Formula	Symmetry	Case	Theory	Result
Ba$_{2}$Ca$_{2}$Sb$_{2}$O	I4/mmm	at 300 K	r2SCAN+rVV10	lattice thermal conductivity along the a axis 4.2 W/(m K); LTC along the b-axis 4.2 W/(m K); c-axis lattice thermal conductivity 1.7 W/(m K)
FeSeS	P2$_{1}$/c	at 300 K	DFT (r2SCAN)	phonon thermal conductivity (κ$_{ph}$) 24 W/(m K); lattice thermal conductivity without isotope scattering 26 W/(m K); lattice contribution to the thermal conductivity with 100 nm grains 14 W/(m K); lattice heat diffusivity 10 mm²/s; volumetric heat capacity at constant volume 2.40 MJ/(m³ K); heat-capacity-weighted phonon–phonon linewidth in per cent of frequency 0.23
FeIn2S4	I-42m	at 600 K	r2SCAN+rVV10	phonon thermal conductivity (κ$_{ph}$) 3.5 W/(m K); lattice thermal conductivity without isotope scattering 3.5 W/(m K); lattice contribution to the thermal conductivity with 100 nm grains 2.3 W/(m K); lattice heat diffusivity 2.1 mm²/s; volumetric heat capacity at constant volume 1.68 MJ/(m³ K); heat-capacity-weighted phonon–phonon linewidth in per cent of frequency 3.0
Zn$_{2}$(TeO$_{3}$)F$_{2}$	Pnma	at 300 K	DFT (r2SCAN)	lattice thermal conductivity along the a axis 2.2 W/(m K); LTC along the b-axis 3.5 W/(m K); c-axis lattice thermal conductivity 2.1 W/(m K)
zinc-blende GaP	F$\bar{4}$3m	at 600 K	DFT (r2SCAN)	phonon thermal conductivity (κ$_{ph}$) 42 W/(m K); lattice thermal conductivity without isotope scattering 44 W/(m K); lattice contribution to the thermal conductivity with 100 nm grains 15 W/(m K); lattice heat diffusivity 21 mm²/s; volumetric heat capacity at constant volume 1.97 MJ/(m³ K); heat-capacity-weighted phonon–phonon linewidth in per cent of frequency 1.4
AlPoBr	P2$_{1}$/c	at 600 K	r2SCAN+rVV10	LTC along the b-axis 0.76 W/(m K)